formula, space group, functional, remark, result
ordered Mg2SeI1.5Br0.5, Cm, rVV10, -, volume of the conventional unit cell 560.0 Å³; number of atoms in the cell 20
In4(P2S6)3, P21/c, BLYP, it relaxed far from the starting structure, volume of the conventional unit cell (Z = 2) 2588 Å³
GaAl2PAs2, P3m1, GFN1-xTB (tight binding), -, unit cell volume 132.6 Å³; number of formula units Z 1
ZrV3C4, R-3m, PET-MAD-S 1.6 (machine-learned potential), -, "volume of the conventional unit cell (hexagonal axes, 24 atoms) 239.0 Å³"
hexagonal Gd2O3, P-3m1, MACE-MPA-0 (machine-learned potential), -, conventional cell volume (5 atoms) 72.16 Å³
NaSr5Ni6Ir2Zn2Si2, P-3m1, r2SCAN+rVV10, -, cell volume V (Z = 1) 405.7 Å³
NiMn2GeO6, R3, r2SCAN+U, -, volume of the unit cell (hexagonal axes) 299.7 Å³; number of atoms in the cell 30
ordered Y2Sc0.5Al0.5N3, C2/m, PBE0+SOC, -, volume of the unit cell 314.1 Å³; number of atoms in the cell 24
LaPdNiZn, R3m, PBEsol, -, volume of the unit cell (hexagonal axes) 224.3 Å³; number of atoms in the cell 12; volume per atom 18.69 Å³
TiOsP, Pnma, r2SCAN, -, volume of the unit cell (Z = 4) 166.4 Å³
Tl2BaCl4, I4/mmm, r2SCAN+rVV10, -, volume of the conventional unit cell (Z = 4) 833.3 Å³
xenotime YbPO4, -, r2SCANh, -, conventional cell volume 276.7 Å³; number of atoms in the cell 24
Ni3Au2Al2, R-3m, r2SCAN, -, volume of the conventional unit cell (hexagonal axes) 289.6 Å³; number of formula units Z 3
C10H10O12Zn2, P21/c, r2SCAN+rVV10, -, volume of the unit cell (68 atoms) 670.5 Å³
HfP2, P6/mmm, rMS-RPBEl, -, unit-cell volume (Z = 1) 47.91 Å³; volume per atom 15.97 Å³
Ba2LaMnO5, P21, PBE+U, -, cell volume 337.5 Å³; number of atoms in the cell 18